Calculated properties

formula; space group; theory; result
AgNi2Te3; P-3m1; r2SCAN; cell volume V (12 atoms) 265.7 Å³
In3PAs2; I-4m2; GFN1-xTB (tight binding); cell volume V (12 atoms) 330.3 Å³
Cd2SnPbPAs3; P1; PET-OMAD-S (machine-learned potential); "cell volume V 223.4 Å³; number of formula units Z 1; volume per atom 27.92 Å³"
TiPt2Pd; P4mm; EAM (force field); cell volume V (4 atoms) 62.26 Å³
24R-SiC; -; GFN1-xTB (tight binding); cell volume V (hexagonal axes, 48 atoms) 541.6 Å³
InSnSb; F-43m; OFR2; "cell volume V 359.8 Å³; number of formula units Z 4; volume per atom 29.99 Å³"
Cu3Sn; P63/mmc; PBEsol; "cell volume V 110.7 Å³; number of atoms in the cell 8"
HfTaC2; P4/mmm; MACE-MPA-0 (machine-learned potential); "cell volume V 47.16 Å³; number of formula units Z 1"
Ti5Co2NiC5; P4/mmm; r2SCAN; cell volume V (Z = 1) 137.2 Å³
ZnGeN2; R-3m; MACE-MPA-0 (machine-learned potential); "cell volume V (hexagonal axes) 121.1 Å³; number of formula units Z 3; volume per atom 10.09 Å³"
NiFe; C2/m; EAM (force field); "cell volume V 45.34 Å³; number of formula units Z 2"
YAlN2; Pna21; r2SCAN; cell volume V (Z = 4) 219.3 Å³